Computed values

Task: estimate the r²SCAN result for v_O (q = 0) in Al4GeO2(AsO4)4 (P1, #1) (O-rich).
Answer: formation energy 3.05 eV

Q: What does PET-OMAD-S (machine-learned potential) give for v_Ge (q = 0) (site 1 of 4) in Ge7Si3 (Cm, #8) (30-atom host supercell, Ge-rich regime)?
A: The formation energy is 2.36 eV.

Q: What does LDA give for v_In (q = 0) (site 1 of 3) in InAlN2 (P3m1, #156) (36-atom simulation cell, with respect to the elemental phases) (remark: doubtful: it includes the strain energy of another functional's geometry)?
A: The formation energy is 6.79 eV.

Task: estimate the r²SCAN result for v_Mn (q = 0) in spinel MnRh2O4 (28-atom simulation cell, with respect to the elemental phases).
Answer: formation energy 4.02 eV

Q: What does vdW-DF-cx give for As_i (q = 0) in InAlPAs (R3m, #160) (biaxial ε∥ = -1.5%, (0001) plane in the ordered lattice's basis, cell size 28 atoms, μi at pure-element values) (remark: doubtful: it includes the strain energy of another functional's geometry)?
A: The formation energy is 2.94 eV.

Task: estimate the GGA-PBE result for a neutral N interstitial in ScIn3Al2N6 (Cm) (36-atom cell, from the pure elements) (remark: doubtful: it includes the strain energy of another functional's geometry).
Answer: formation energy 2.97 eV

Task: estimate the PET-OMAD-S (machine-learned potential) result for v_Al (q = 0) in Al2Au (I4/mcm, #140) (24-atom host supercell, Au-rich regime).
Answer: formation energy 0.51 eV

Task: estimate the r²SCAN result for a neutral Ti interstitial in ZrTi3O8 (C222) (36-atom cell, from the pure elements) (remark: doubtful: it includes the strain energy of another functional's geometry).
Answer: formation energy -0.79 eV